Computed values

formula  symmetry  theory  result
Ti3Nb2MoB4  Amm2  r²SCAN  cell volume V 237.0 Å³; number of formula units Z 2; volume per atom 11.85 Å³
Na2Mn3VO8  R-3m  PET-OMat-S (machine-learned potential)  conventional cell volume (hexagonal axes, 42 atoms) 496.2 Å³
TiTe2  Fd-3m  GGA-PBEsol  volume of the unit cell 1260 Å³; number of atoms in the cell 48
CsLi2I3  Cmcm  r2SCAN+rVV10  unit-cell volume 901.9 Å³; number of atoms in the cell 24; volume per atom 37.58 Å³
La2Ge2Se  R-3m  r2SCAN+D4  unit cell volume (hexagonal axes, Z = 3) 387.0 Å³; volume per atom 25.80 Å³
LiFe2Ga2RhO8  P43212  r2SCAN+U  conventional cell volume (Z = 4) 576.2 Å³
Li2Ca4PNSe2  I4/mmm  r2SCAN+D3(BJ)-ATM  volume of the conventional unit cell (20 atoms) 429.1 Å³; volume per atom 21.46 Å³
SrYAuS3  Cmcm  r2SCAN+SOC  volume of the unit cell 547.8 Å³; number of formula units Z 4; volume per atom 22.83 Å³
CsRb3Au2HCl  Pm  HSE  unit cell volume (Z = 1) 322.2 Å³; volume per atom 40.28 Å³
Li2CaAg2As2  R-3m  GGA-PBEsol  cell volume V (hexagonal axes) 380.5 Å³; number of formula units Z 3
CuAl2(P2O7)2  P21/c  r²SCAN  conventional cell volume 498.1 Å³; number of formula units Z 2; volume per atom 11.86 Å³
Mg3Ti5C2O4  R-3m  r²SCAN  volume of the conventional unit cell (hexagonal axes, Z = 3) 456.5 Å³
ScGa2N3  P3m1  DFT-LDA  cell volume 72.07 Å³; number of atoms in the cell 6
Pb2Si  Imm2  GGA-PBE  unit cell volume 419.3 Å³; number of atoms in the cell 12
Fe2SN3  Pm  GGA-PBEsol  volume of the conventional unit cell (6 atoms) 52.04 Å³
Mg6InSn  P4/mmm  DFT-LDA  unit cell volume 175.7 Å³; number of atoms in the cell 8; volume per atom 21.96 Å³
Hg3TeI  C2/m  vdW-DF-cx  unit cell volume 654.4 Å³; number of atoms in the cell 20; volume per atom 32.72 Å³
Ba2H3NO6  P-62m  PBE+D3  volume of the unit cell (Z = 1) 160.2 Å³
ZrTaRu2  P4/mmm  PET-OMat-S (machine-learned potential)  unit cell volume (Z = 1) 67.01 Å³; volume per atom 16.75 Å³
Cs3I2  R-3m  vdW-DF3-opt2  unit-cell volume (hexagonal axes) 1002 Å³; number of formula units Z 3; volume per atom 66.79 Å³
Ni3AgIn2Bi  Cm  GGA-PBEsol  volume of the unit cell (14 atoms) 243.9 Å³
Zn3S2Te  Imm2  r²SCAN  unit cell volume (Z = 2) 267.4 Å³
Si6CGe5  C2  GGA-PBEsol  unit cell volume (24 atoms) 453.1 Å³
Ta5Ge3  I4/mcm  r²SCAN  volume of the conventional unit cell (32 atoms) 528.0 Å³; volume per atom 16.50 Å³